Calculated properties

r2SCAN run on Ba5 In2 (space group C2/c, #15) finished: ΔHf = -0.4 eV atom⁻¹
HSEsol run on calcium metavanadate (space group C2/m, #12) finished: ΔHf = -2.7 eV atom⁻¹; vs observed: formation enthalpy = -2330 kJ/mol (298 K)
r2SCAN+rVV10 run on Ba1 Cl8 Ga2 (space group P2/c, #13) finished: ΔHf = -1.9 eV atom⁻¹
r2SCAN+rVV10 run on C12H18Br2N2O2 (space group P-1, #2) finished: ΔHf = -0.3 eV atom⁻¹
r2SCAN run on Cr2 Er1 O8 Tl1 (space group P-3m1, #164) finished: ΔHf = -2.2 eV atom⁻¹
r2SCAN run on PdAlO2 (space group P63/mmc) finished: ΔHf = -2.2 eV atom⁻¹
rSCAN run on Ge1 O8 Si2 Zr1 (space group Cm, #8) (remark: doubtful: it includes the strain energy of another functional's geometry) finished: ΔHf = -2.6 eV atom⁻¹
r2SCAN run on Ga3 Y5 (space group P63/mcm, #193) finished: ΔHf = -0.6 eV atom⁻¹
r2SCAN+U run on Co1 F6 In1 Rb1 (space group C2/c, #15) finished: ΔHf = -2.7 eV atom⁻¹
rev-vdW-DF2 run on TiPtO4 (space group C2/m) finished: ΔHf = -1.8 eV atom⁻¹
r2SCAN run on Co1 Fe2 Pt3 (space group P4/mmm, #123) finished: ΔHf = -0.3 eV atom⁻¹
r2SCAN+rVV10 run on Se4 Te2 W3 (space group C2/c, #15) finished: ΔHf = -0.4 eV atom⁻¹
r2SCAN run on Hf3 Nb1 Ru2 (space group P4/mmm, #123) finished: ΔHf = -0.5 eV atom⁻¹
r2SCAN run on KCa2ReN4 (space group Pmn21) finished: ΔHf = -0.9 eV atom⁻¹
LAK run on Cu1 Hf1 Pd2 (space group P4/mmm, #123) finished: ΔHf = -0.4 eV atom⁻¹
r2SCAN+rVV10 run on C5H5NIBr (space group P-1, #2) finished: ΔHf = -0.1 eV atom⁻¹